When CaCu5-type Ni$_{5}$Yb is calculated with r2SCAN, the mean net atomic charge of Yb from Bader analysis is 1.49 e and the mean net atomic charge of Ni from Bader analysis is -0.30 e. We ran r2SCAN on orthorhombic MnSmB$_{4}$ (space group Pbam, orthorhombic) and found that its mean net atomic charge of Sm from Bader analysis is 1.61 e, its mean net atomic charge of Mn from Bader analysis is 0.73 e and its mean net atomic charge of B from Bader analysis is -0.58 e. We ran r2SCAN on triclinic Zr$_{3}$La$_{4}$O$_{12}$ (space group P1, triclinic) and found that its mean net atomic charge of La from Bader analysis is 2.13 e, its mean net atomic charge of Zr from Bader analysis is 2.66 e and its mean net atomic charge of O from Bader analysis is -1.37 e. We ran r2SCAN on rhombohedral InAu$_{8}$Ca$_{3}$ (space group R3m, rhombohedral) and found that its mean net atomic charge of Ca from Bader analysis is 1.44 e, its mean net atomic charge of Au from Bader analysis is -0.57 e and its mean net atomic charge of In from Bader analysis is 0.25 e. We ran r2SCAN on monoclinic Ga$_{3}$Mn$_{4}$Zr$_{2}$C$_{3}$ (space group C2/c, monoclinic) and found that its mean net atomic charge of Zr from Bader analysis is 1.69 e, its mean net atomic charge of Mn from Bader analysis is 0.74 e, its mean net atomic charge of Ga from Bader analysis is -0.52 e and its mean net atomic charge of C from Bader analysis is -1.59 e. We ran r2SCAN on rhombohedral PbK$_{6}$F$_{8}$ (space group R$\bar{3}$, rhombohedral) and found that its mean net atomic charge of K from Bader analysis is 0.88 e, its mean net atomic charge of Pb from Bader analysis is 1.53 e and its mean net atomic charge of F from Bader analysis is -0.85 e. When monoclinic C$_{11}$H$_{20}$AuClN$_{2}$ (space group C2/c, monoclinic) is calculated with r2SCAN+rVV10, the mean net atomic charge of N from Bader analysis is -1.29 e, the mean net atomic charge of H from Bader analysis is 0.04 e, the mean net atomic charge of Au from Bader analysis is 0.21 e, the mean net atomic charge of C from Bader analysis is 0.20 e and the mean net atomic charge of Cl from Bader analysis is -0.58 e. We ran r2SCAN+rVV10 on tetragonal AuKSe$_{2}$ (space group P4/mbm, tetragonal) and found that its mean net atomic charge of K from Bader analysis is 0.81 e, its mean net atomic charge of Au from Bader analysis is 0.10 e and its mean net atomic charge of Se from Bader analysis is -0.46 e. We ran r2SCAN on orthorhombic SnAu$_{5}$Sr$_{6}$ (space group Immm, orthorhombic) and found that its mean net atomic charge of Sr from Bader analysis is 1.36 e, its mean net atomic charge of Au from Bader analysis is -1.33 e and its mean net atomic charge of Sn from Bader analysis is -1.51 e.